DFT results

Crystal & Symmetry & Theory & Result \\
\hline
La6BiSb3As2 & C2/m & r²SCAN+rVV10 & band centre from the Fermi level (filled shells, As 4s) -9.82 eV; electrons per atom (filled shells, As 4p) 3.9; band centre from the Fermi level (filled shells, As 4p) -1.83 eV \\
La4As3Te & Pmmm & r²SCAN+rVV10 & band centre from the Fermi level (filled shells, As 4p) -2.33 eV; electrons per atom (filled shells, Te 5s) 1.5; band centre from the Fermi level (filled shells, Te 5s) -11.97 eV; electrons per atom (filled shells, Te 5p) 4.4; band centre from the Fermi level (filled shells, Te 5p) -3.75 eV \\